| Formula | Symmetry | Case | Method | Remark | Result |
|---|---|---|---|---|---|
| ErNaS₂ | R3̄m, No. 166 | substitutional Cl on the S site, growth conditions most conducive to defect formation | r2SCAN with HSE06 band edges | further charges may be stable | ΔEf(q = +1) with the Fermi energy at the VBM -2.25 eV; ΔEf(q = 0) with the Fermi energy at the VBM 0.95 eV |
| wurtzite-stannite MnCu₂SiS₄ | - | - | r2SCAN | - | formation energy -0.71 eV/atom |
| sulvanite NbCu₃Se₄ | P4̄3m, No. 215 | - | AM05 | - | formation energy -0.50 eV/atom |
| Ba3MgUS6 | R-3c | - | r2SCAN+rVV10 | - | maximum phonon wavenumber 331 cm^-1; highest zone-center longitudinal optical phonon frequency 328 cm^-1; first moment of the normalized phonon density of states 170 cm^-1; Debye temp. (from avg. phonon frequency) 326 K; maximum phonon gap 0 cm^-1; energy of zero-point lattice vibrations 31.6 meV/atom |
| Ga₃Pb₅F₁₉ | I4cm, No. 108 | - | r2SCAN | - | theoretical Eg (direct) 5.47 eV; theoretical band gap with SOC 4.92 eV |
| B4 ZnO | - | substitutional Sn on the Zn site, growth conditions most conducive to defect formation | r2SCAN with HSE06 band edges | further charges may be stable | ΔEf(q = +2) with the Fermi energy at the VBM -3.12 eV; ΔEf(q = 0) with the Fermi energy at the VBM 1.77 eV |
| La₈SiSe₄S₃ | R3̄m, No. 166 | - | r2SCAN+rVV10 | - | unscreened intraband plasma energy 3.38 eV; minimum unscreened plasma energy over polarizations 2.79 eV; lowest volume plasmon energy Ep 11.57 eV; solar absorptance of an opaque sample 53 %; luminous transmittance of a 10 nm thick film 66 %; spectral extent of optical hyperbolicity 0.00 eV |
| C₂₆H₂₂N₂O₁₀S₂ | P1̄, No. 2 | - | HSE06 | - | theoretical Eg (direct) 3.37 eV; theoretical band gap with SOC 3.32 eV |